{"formula": "Hf3NiZn2Al3", "sg": "P-62m", "xc": "DFT-r2SCAN", "Hf 5d partial density of states at the Fermi level per eV per Hf atom": 0.56, "Ni 3d partial density of states at the Fermi level per eV per Ni atom": 0.25, "Zn 3d partial density of states at the Fermi level per eV per Zn atom": 0.019, "Al 3p partial density of states at the Fermi level per eV per Al atom": 0.19}
{"formula": "Ga4GeSb2Se", "sg": "I-42m", "xc": "DFT-r2SCAN", "volume [A^3/atom]": 26.3}
{"formula": "Hf2SnGeO8", "sg": "I-4m2", "xc": "DFT-PBEsol", "total (electronic + ionic) dielectric constant": 21.1}
{"formula": "Li3BN2", "sg": "P21/c", "case": "sulfur dopant on a nitrogen site (S_N), at (0.49, 0.2, 0.13) on a 4e lattice site", "xc": "r2SCAN with HSE06 band edges", "zero-phonon line energy E_ZPL for capture of a hole by the defect with charge 0 [eV]": 3.18, "dFC (hole capture, initial charge state 0) [eV]": 1.62, "average phonon energy for hole capture in charge state 0 [meV]": 73, "lower limit of the Huang-Rhys parameter for hole capture at q = 0": 22.3, "classical barrier ΔEb for non-radiative hole capture in the 0 charge state [eV]": 0.37, "emission peak energy for radiative hole capture in charge state 0 [eV]": 1.56}
{"formula": "MnSn(BO3)2", "sg": "R-3", "xc": "r2SCAN+U", "average QTAIM charge of Mn [e]": 1.61, "average QTAIM charge of Sn [e]": 2.65, "average QTAIM charge of B [e]": 2.42, "average QTAIM charge of O [e]": -1.52}
{"formula": "Li3CrNp2Se6", "sg": "C2/m", "xc": "DFT-r2SCAN", "hole effective mass mh* at 8° from the (100) normal [m_0]": 0.95, "hole effective mass along the b axis [m_0]": 1.1, "effective mass of holes at 8° to the c-axis [m_0]": 5.2}
{"formula": "YbSiN2", "sg": "P21/c", "xc": "r2SCAN shifted to the HSE06 gap + SOC", "n (λ = 589 nm, E at 14° to c)": 2.70, "refractive index n along [010] at λ = 589 nm": 2.70, "refractive index at 589 nm in a direction 35° from the a axis": 2.81}
{"formula": "Sb2Te2S", "sg": "R-3m", "case": "vacancy on the tellurium sublattice (V_Te)", "xc": "r2SCAN+rVV10 with HSE06 band edges", "remark": "further charges may be stable", "charge-state transition level (+2/0) referenced to the VBM [eV]": 0.29, "charge-state transition level (+2/0) under the CBM [eV]": 0.17}
{"formula": "ZrIrSb", "sg": "F-43m", "xc": "DFT-HSE06", "high-frequency dielectric constant ε∞": 13.7, "refraction index": 3.70, "refractive index anisotropy (Δn)": 0.000, "reflectance in the transparent region below the gap": 0.330, "high-frequency polarizability α∞ [Å³ per formula unit]": 12.2}
{"formula": "Zr2Ru3Al", "sg": "P4/mmm", "xc": "DFT-r2SCAN", "ε2^inter(3 eV)": 20, "ε2^inter(5 eV)": 13}
{"formula": "Cu2Hg2SF6", "sg": "Fd-3m", "xc": "DFT-r2SCAN", "ε2^inter(3 eV)": 0.21, "ε2^inter(5 eV)": 2.0}
{"formula": "Li2ZnF4", "sg": "Fd-3m", "xc": "DFT-PBEsol", "ρ [g/cm3]": 3.61, "energy relative to the most stable decomposition products [meV atom⁻¹]": 14}
{"formula": "CuSiAsS", "sg": "R3m", "xc": "DFT (LDA)", "remark": "doubtful: the gap is so narrow that the bands may be crossed or inverted", "calculated minimum direct band gap [eV]": 0.204}
{"formula": "La4PdSn3", "sg": "Pmm2", "xc": "DFT-r2SCAN", "average QTAIM charge of La [e]": 1.35, "average QTAIM charge of Pd [e]": -1.45, "average QTAIM charge of Sn [e]": -1.31}
{"formula": "Ca4Bi2Te", "sg": "I-42d", "case": "calculated at 600 K", "xc": "r2SCAN+rVV10", "frequency at 50% cumulative lattice thermal conductivity for 100 nm grains [1/cm]": 37, "frequency at 90% cumulative lattice thermal conductivity for 100 nm grains [1/cm]": 73}
{"formula": "LaIn2Sn", "sg": "P4/mmm", "xc": "DFT-r2SCAN", "occupation n_5d per La atom": 2.4, "EF-referenced center of mass of the occupied La 5d partial DOS [eV]": -2.39, "occupation n_4f per La atom": 0.2, "EF-referenced center of mass of the occupied La 4f partial DOS [eV]": -1.15, "occupation n_5s per In atom": 1.2, "EF-referenced center of mass of the occupied In 5s partial DOS [eV]": -5.12}
{"formula": "Pu2Tc2Ge2C", "sg": "C2/m", "xc": "DFT-r2SCAN", "Vzz at the Tc nucleus [×10²¹ V/m²]": -4.00, "asymmetry parameter η of the Tc EFG tensor": 0.36, "absolute value of the nuclear quadrupole coupling constant of technetium [MHz]": 12.5, "highest NQR transition frequency for Tc [MHz]": 2.06, "Vzz at the Ge nucleus [×10²¹ V/m²]": 9.47, "asymmetry parameter η of the Ge EFG tensor": 0.12}
{"formula": "LiBaRh2As2", "sg": "P-3m1", "xc": "DFT-r2SCAN", "perceptual lightness L*": 75, "CIE a*": -4, "b*": 11, "metric chroma C*ab": 12}
{"formula": "Cu2SiSe3", "sg": "Cc", "case": "interstitial Si", "xc": "r2SCAN with HSE06 band edges", "remark": "further charges may be stable", "zero-phonon line energy E_ZPL for capture of an electron by the defect with charge +2 [eV]": 0.83, "reorganization energy for electron capture by the q = +2 defect [eV]": 0.27, "average phonon energy ⟨ħω⟩ for electron trapping at a defect of charge +2 [meV]": 24, "lower bound on the HR factor for electron capture at charge +2": 11.3, "classical ΔEb for nonradiative electron capture at charge +2 [eV]": 0.30, "free-to-bound emission peak (radiative electron capture, initial q = +2) [eV]": 0.56}
{"formula": "HgGeS", "sg": "Pmmn", "xc": "DFT-PBEsol", "a-axis lattice constant [Å]": 3.506, "b-axis length [Å]": 5.291, "ρ [g/cm3]": 7.529, "average nearest-neighbour interatomic distance [Å]": 2.640, "mean bond length at the S site for 4-fold coordination [Å]": 2.541}
{"formula": "FrLuSe2", "sg": "R-3m", "case": "ε_biax = +1.6% in the (10-10) plane, all other strains zero", "xc": "PET-MAD-S 1.6 (machine-learned potential)", "total energy per atom referenced to zero strain [meV atom⁻¹]": 4.268, "direction-averaged in-plane stress σip (positive for tension) [GPa]": 1.265}
{"formula": "HfTaTc2", "sg": "Fm-3m", "xc": "DFT-r2SCAN", "volume [A^3/atom]": 16.5}
{"formula": "XeF2", "sg": "I4/mmm", "xc": "r2SCAN+rVV10", "effective mass of conduction electrons within the a–b plane [m_0]": 1.5, "me* along c [m_0]": 2.0}
{"formula": "ZrCuAuZn", "sg": "F-43m", "xc": "DFT-PBEsol", "wavenumber of the lowest-lying optical phonon at the Brillouin zone centre (negative if imaginary) [1/cm]": 104.4}
{"formula": "β-PbO", "sg": "Pbcm", "case": "calculated at 300 K", "xc": "r2SCAN+rVV10", "median mean free path (MFP) of heat-conducting phonons [nm]": 19, "median heat-carrier speed [km/s]": 1.6, "median τ of heat-carrying phonons [ps]": 12}
{"formula": "Ba2Rh2Si", "sg": "C2/c", "xc": "DFT-r2SCAN", "mean Ba Bader volume [Å3]": 27.0, "mean Rh Bader volume [Å3]": 25.9, "mean Si Bader volume [Å3]": 19.2}
{"formula": "Hf2SbTe2", "sg": "P21/m", "xc": "r2SCAN+rVV10", "ε2^inter(0.5 eV)": 24, "ε2^inter(0.75 eV)": 18, "ε2^inter(1 eV)": 16, "ε2^inter(1.25 eV)": 15, "ε2^inter(1.5 eV)": 10, "ε2^inter(2 eV)": 11}
{"formula": "CaMgTi2O6", "sg": "R3", "xc": "DFT-r2SCAN", "effective mass of conduction electrons within the a–b plane [m_0]": 4.3, "me* along c [m_0]": 16}
{"formula": "Hf2MoPd", "sg": "Fm-3m", "xc": "DFT-PBEsol", "volume [A^3/atom]": 17.4}
{"formula": "Ca5InGe9O24", "sg": "Cm", "xc": "DFT-HSE06", "ρ [g/cm3]": 4.92}
{"formula": "(101) Ba5Mg4In4 surface", "sg": "C2/m", "case": "9.4-Å-thick slab", "xc": "DFT-r2SCAN", "remark": "doubtful: the cells may differ in a second way, such as a distortion that only some of them made, so their differences needn't come from the stated change", "WF [eV]": 2.25}
{"formula": "Ti3Ni2Cu", "sg": "P-3m1", "xc": "BLYP", "calculated energy band gap [eV]": 0.00}